{"formula": "PtRu", "sg": "#166", "xc": "r²SCAN", "volume of the unit cell (hexagonal axes, Z = 3) [Å³]": 86.54}
{"formula": "V3MnGa", "sg": "#12", "xc": "r²SCAN", "volume of the unit cell [Å³]": 273.4, "number of formula units Z": 4}
{"formula": "Ga2N", "sg": "#166", "xc": "GFN1-xTB (tight binding)", "cell volume V (hexagonal axes) [Å³]": 282.0, "number of formula units Z": 6}
{"formula": "ScInTe3", "sg": "#36", "xc": "r2SCAN+D3(BJ)", "unit cell volume (Z = 4) [Å³]": 660.2}
{"formula": "WSi3C4", "sg": "#156", "xc": "PET-MAD-S 1.6 (machine-learned potential)", "unit cell volume [Å³]": 87.02, "number of formula units Z": 1}
{"formula": "AlBP2", "sg": "#31", "xc": "PBEsol", "conventional cell volume [Å³]": 124.2, "number of formula units Z": 2}
{"formula": "wurtzite cadmium(II) selenide", "sg": "#186", "xc": "MACE-MPA-0 (machine-learned potential)", "unit cell volume (Z = 2) [Å³]": 121.2}
{"formula": "LiCuInS3", "sg": "#44", "xc": "PBE", "cell volume V [Å³]": 231.1, "number of atoms in the cell": 12}
{"formula": "D022 titanium trialuminide", "xc": "CHGNet 0.3.0 (machine-learned potential)", "cell volume V (Z = 2) [Å³]": 127.7, "volume per atom [Å³]": 15.96}
{"formula": "L12 ScRh3", "xc": "SCAN", "cell volume V (Z = 1) [Å³]": 59.12}
{"formula": "IO2F (iodine dioxide fluoride)", "sg": "#19", "xc": "r2SCAN+rVV10", "unit cell volume (16 atoms) [Å³]": 227.0}
{"formula": "alpha′-Ag3In", "xc": "LDA", "unit cell volume (4 atoms) [Å³]": 68.16, "volume per atom [Å³]": 17.04}
{"formula": "NaCu2VSe4", "sg": "#111", "xc": "PBEsol", "cell volume V (Z = 1) [Å³]": 214.4}
{"formula": "Ti", "sg": "P6/mmm", "xc": "PBEsol", "unit cell volume (3 atoms) [Å³]": 49.42}
{"formula": "SrLaRh2N2", "sg": "#115", "xc": "PET-OMat-S (machine-learned potential)", "volume of the unit cell [Å³]": 110.7, "number of atoms in the cell": 6}
{"formula": "Al5N3PAs", "sg": "#160", "xc": "r²SCAN", "volume of the conventional unit cell (hexagonal axes, 30 atoms) [Å³]": 426.4}